[MACE-MPA-0 (machine-learned potential)] HfPdSi (P21/m): Hill shear modulus = 87.48 GPa, Young's modulus (Voigt–Reuss–Hill average) = 225.1 GPa, VRH Poisson's ratio = 0.287, isotropic aggregate VP = 5.231 km s⁻¹, transverse wave speed cT in a polycrystalline solid = 2.861 km s⁻¹, elastic Debye temperature θD = 375.3 K
[PBEsol+D3(BJ)+SOC] InGaAl2P2Sb2 (P2, No. 3): Hill shear modulus = 32.60 GPa, Young's modulus (Voigt–Reuss–Hill average) = 84.19 GPa, maximum zone-centre phonon frequency ω_max of the modelled cell = 394.7 1/cm, energy of mixing ΔE_mix (reference states: InAlPSb and GaAlPSb, both in space group P2221) = 5.422 meV/atom, VRH Poisson's ratio = 0.291, empirically estimated Vickers hardness = 4.922 GPa
[MEAM (force field)] TiPt2 (Immm, No. 71): Hill shear modulus = 77.94 GPa, Young's modulus (Voigt–Reuss–Hill average) = 210.7 GPa, VRH Poisson's ratio = 0.352, isotropic aggregate VP = 4.665 km s⁻¹, transverse wave speed cT in a polycrystalline solid = 2.230 km s⁻¹, elastic Debye temperature θD = 299.6 K
[r2SCAN] Ba2Mg2SiGe (Pmc2_1, No. 26): Hill shear modulus = 21.88 GPa, Young's modulus (Voigt–Reuss–Hill average) = 54.06 GPa, energy of mixing ΔE_mix (reference states: BaMgSi and BaMgGe, both in space group Pnma) = 0.146 meV/atom, VRH Poisson's ratio = 0.235, isotropic aggregate VP = 3.889 km s⁻¹, transverse wave speed cT in a polycrystalline solid = 2.288 km s⁻¹